Computed values

Formula	Theory	Remark	Result
rhombohedral GeTe(112̄0) on top of orthorhombic Au₂O₃(010)	r²SCAN+rVV10	-	work of separation W_sep 1.99 J m⁻²; shortest interfacial contact distance 1.89 angstrom; interface dipole -1.29 eV
antiperovskite Ti₃AlN(110) on top of monoclinic ZnWO₄(110)	r²SCAN+rVV10	this method failed a lab check: work of separation	work of separation W_sep 3.54 J m⁻²
Fdd2 Au2O3(010) on C2221 BaNb2O6(010)	r²SCAN+rVV10	-	work of separation W_sep 1.30 J m⁻²; shortest interfacial contact distance 1.97 angstrom; interface dipole 1.33 eV
hexagonal Pt₂Ge(101̄0) on top of monoclinic Nb₂Se(001)	r²SCAN+rVV10	-	work of separation W_sep 1.90 J m⁻²; shortest interfacial contact distance 2.59 angstrom; work function difference (film minus the substrate) 1.53 eV